Simulation summary

When monoclinic I6Pb2V (C2/m) is calculated with LC-ωPBE, the highest spin moment of any atom is 2.838 μ_B.
When cubic O12ReU3 (Im-3m) (+0.75% biaxial strain in the (110) plane) is calculated with GGA-PBEsol, the highest spin moment of any atom is 0.159 μ_B, the strain energy is 1.346 meV/atom and the mean in-plane stress (negative in compression) is 1.653 GPa.